Calculated properties

AcMgAgP2 in P3m1 by r2SCAN => unit cell volume 117.3 Å³, number of formula units Z 1, volume per atom 23.47 Å³
PdAg3 in P-6m2 by PBEsol => cell volume V (Z = 1) 64.20 Å³
Ba2IrRhTa2F2 in P-4m2 by PET-MAD-S 1.6 (machine-learned potential) => unit cell volume 200.5 Å³, number of atoms in the cell 8, volume per atom 25.06 Å³
Sc2BiSbSe6 in Cm by rVV10 => volume of the conventional unit cell (Z = 2) 535.6 Å³
Sr2Pb4O4BrCl3 in P1 by r2SCAN+rVV10 => conventional cell volume 339.7 Å³, number of atoms in the cell 14
CoNiAgSb4 in C2/m by PET-OMat-S (machine-learned potential) => unit cell volume (Z = 4) 587.0 Å³, volume per atom 20.96 Å³
Pd2Te3 in R-3m by r2SCAN+D3(BJ) => volume of the conventional unit cell (hexagonal axes, Z = 6) 704.1 Å³
Tb6HgSe4 in Cmcm by r2SCAN+rVV10 => unit-cell volume (44 atoms) 1119 Å³
Ti5Si in R32 by LDA => cell volume (hexagonal axes) 274.0 Å³, number of atoms in the cell 18
Ba3Sb2S7 in C2/c by r2SCAN+rVV10 => unit-cell volume (Z = 8) 2774 Å³
Ba3RuP3 in P1 by r2SCAN => unit cell volume 1571 Å³, number of atoms in the cell 56
Ga4As3Bi in P-43m by PBEsol => cell volume V (Z = 1) 198.2 Å³
Ag3GeCl2F6 in C2/m by r2SCAN => unit cell volume 382.1 Å³, number of atoms in the cell 24
BaPbNb2N2O4 in I4mm by TM => cell volume V (Z = 2) 283.9 Å³, volume per atom 14.20 Å³
K3AgO2 in Ibam by PBEsol => unit cell volume 481.4 Å³, number of atoms in the cell 24
ordered GaSe0.5S0.5 in P3m1 by r2SCAN+D3(BJ) => cell volume 183.9 Å³, number of atoms in the cell 8
LuAuAl in P-62m by r2SCAN => volume of the conventional unit cell 178.5 Å³, number of atoms in the cell 9
Mo2As2P in Cm by PBEsol => unit-cell volume 332.6 Å³, number of atoms in the cell 20
NbCrMn4 in F-43m by r2SCAN => unit cell volume (Z = 4) 337.7 Å³, volume per atom 14.07 Å³
Ga2OCl4 in P-1 by r2SCAN+rVV10 => volume of the conventional unit cell 327.7 Å³, number of atoms in the cell 14, volume per atom 23.41 Å³
GeS in R3m by MACE-MPA-0 (machine-learned potential) => cell volume (hexagonal axes) 126.0 Å³, number of atoms in the cell 6
Y2MgGa2 in P4/mbm by rev-vdW-DF2 => unit cell volume (10 atoms) 230.9 Å³
LiCuAl2Se4 in Pc by r2SCAN => unit cell volume (16 atoms) 357.8 Å³
Al5AsP2Sb2 in P1 by PBE => unit cell volume (10 atoms) 247.5 Å³, volume per atom 24.75 Å³
Ca4AuIn in C2/c by r2SCAN => unit cell volume 789.6 Å³, number of formula units Z 4, volume per atom 32.90 Å³
NiPtS2 in P42/m by r2SCAN+rVV10 => cell volume (Z = 4) 251.4 Å³
ordered HfTe0.5Se0.5S4 in P-1 by r2SCAN+D3(BJ)+SOC => unit cell volume 272.9 Å³, number of atoms in the cell 12
wurtzite MgTe in P63mc by PBE => unit cell volume 137.8 Å³, number of formula units Z 2, volume per atom 34.46 Å³
NbCoPtSi2 in I-4m2 by MACE-MPA-0 (machine-learned potential) => conventional cell volume 137.4 Å³, number of atoms in the cell 10, volume per atom 13.74 Å³
Te in Pm-3m by PBE+D3(BJ) => unit cell volume (1 atom) 31.19 Å³
PbGeSi14 in P-42m by GFN1-xTB (tight binding) => unit cell volume (Z = 1) 370.0 Å³, volume per atom 23.13 Å³
Bi6Sb3AsSe4 in P1 by PBEsol => cell volume 424.4 Å³, number of formula units Z 1